DFT results

According to DFT (r2SCAN), NaTcO(AsO4) [Pna21] has a conventional cell volume (Z = 8) of 903.0 Å³ and a volume per atom of 14.11 Å³.

At the DFT (r2SCAN) level, KRhF$_{5}$ [#74] shows a unit cell volume of 447.4 Å³ and a number of atoms in the cell of 28.

According to HISS+SOC, AuCuSn [Imm2] has a conventional cell volume of 113.5 Å³ and a number of atoms in the cell of 6.

At the r²SCAN+rVV10 level, CdZn$_{2}$(CN$_{2}$)$_{3}$ [#22] shows a unit-cell volume of 668.6 Å³ and a number of atoms in the cell of 48.

At the DFT (r2SCAN) level, Cu2Be2O5 [P1] shows a unit cell volume (Z = 8) of 697.7 Å³ and a volume per atom of 9.690 Å³.

At the DFT (r2SCAN) level, Li$_{4}$Sn$_{3}$Se$_{8}$ [#166] shows a conventional cell volume (hexagonal axes, 45 atoms) of 1060 Å³ and a volume per atom of 23.56 Å³.

According to hybrid DFT (HSE06), NbV$_{2}$In$_{3}$ [#12] has a unit cell volume of 214.6 Å³ and a number of atoms in the cell of 12.

At the DFT (PBEsol) level, UTi2 [Fd-3m] shows a conventional cell volume (24 atoms) of 426.6 Å³ and a volume per atom of 17.77 Å³.

According to DFT (r2SCAN), LaRh$_{3}$ [#166] has a volume of the unit cell (hexagonal axes) of 650.9 Å³ and a number of formula units Z of 9.

At the HSEsol level, RbScCl$_{3}$ [#194] shows a conventional cell volume of 268.1 Å³ and a number of formula units Z of 2.

According to DFT (PBEsol), CuAlCl$_{4}$ [#82] has a unit cell volume (12 atoms) of 293.6 Å³.

At the r²SCAN+rVV10 level, Ca$_{5}$MgP$_{4}$ [#31] shows a unit cell volume of 485.6 Å³, a number of atoms in the cell of 20 and a volume per atom of 24.28 Å³.